Computed values

Crystal	Space group	Theory	Absorption of a small sphere in water (400 to 700 nm) [μm²/μm³]	Absorption of a small sphere in water (700 to 1350 nm) [μm²/μm³]
CaAgZnSn2	I-4m2, no. 119	r²SCAN	11	7.6